Computed values

C1 Mo2 (P-31m, #162) was studied in r2SCAN meta-GGA, where its mean on-site interatomic force constant (IFC) for Mo equals 234 N/m and its mean on-site interatomic force constant (IFC) for C equals 266 N/m.
Within r2SCAN meta-GGA, a neutral Al monovacancy (site 1 of 5) in ordered In0.125Al0.875P0.125As0.875 (Cm, #8) (relative to the pure elements, supercell of 32 atoms) is found to have a defect formation enthalpy ΔHf of 4.4 eV.